First-principles data

With HSE06, we obtain for Cs2BaPb2Te4 in C2/m (+2.4% shear strain between [001] and [010]) a nearest-neighbor distance averaged over all atoms of 3.238 angstrom, a minimum distance from Ba to its nearest neighbors of 3.472 angstrom and a longest Ba–neighbour distance in the first coordination sphere of 3.517 angstrom.

With r²SCAN+D3(BJ), we obtain for aluminium monoselenide (AlSe) in R-3m (on the lattice of AlTe) a nearest-neighbor distance averaged over all atoms of 2.552 angstrom and a ⟨dNN⟩ (Se site, 3-fold coordination) of 2.554 angstrom.

With r2SCAN, we obtain for alpha-TiPd (+1.12% shear strain between [001] and [100]) a nearest-neighbor distance averaged over all atoms of 2.716 angstrom, a minimum distance from Ti to its nearest neighbors of 2.716 angstrom and a longest Ti–neighbour distance in the first coordination sphere of 3.053 angstrom.

Calculations on Hf2PtNiSi2 (11-20) in R3m (4.2 Å film) with r2SCAN yield a nearest-neighbor distance averaged over all atoms of 2.417 angstrom, an extent of the slab's atomic coordinates along the surface normal of 2.188 angstrom and a shortest interatomic distance d_min of 2.331 angstrom.